Computed values

Formula, Space group, Theory, Remark, Result
YNiPb, #194, r2SCAN meta-GGA, -, formation energy -0.47 eV per atom
FeSi-type RuSi, #198, r2SCAN meta-GGA, -, volume 13.0 Å³ per atom
Pd₂AgSb, #225, r2SCAN meta-GGA, -, colour CIELAB (L*) 70; colour CIELAB (a*) -11; colour CIELAB (b*) -4; colour CIELAB (C*) 11
AgAu₁₄Al, #123, r2SCAN meta-GGA, -, mean Bader charge (Ag) 0.30 e; mean Bader charge (Au) -0.14 e; mean Bader charge (Al) 1.71 e
Mg₂TiSnO₆, #146, r2SCAN meta-GGA, signs depend on the cell's orientation, ions' part of the Pockels coefficient (r33) 7.41 pm/V; ions' part of the Pockels coefficient (r51) 1.74 pm/V; ions' part of the Pockels coefficient (r11) -0.74 pm/V; ions' part of the Pockels coefficient (r22) -0.65 pm/V; ions' part of the Pockels coefficient (r13) 0.72 pm/V; ions' part of the Pockels coefficient (r41) -0.36 pm/V
Zr₂VIn₃, #166, PET-OMat-S (machine-learned potential), -, lowest optical phonon at the zone centre (negative if imaginary) 30.05 cm⁻¹
Cs₂SiS₃, #12, HSE06 hybrid DFT, doubtful, hole mass (harmonic mean over directions) 2.293 m_e
Ni₂ZnGe₂, #164, r2SCAN meta-GGA, -, "electrons per atom (filled shells, Ge 4p) 3.1; band centre from the Fermi level (filled shells, Ge 4p) -4.67 eV"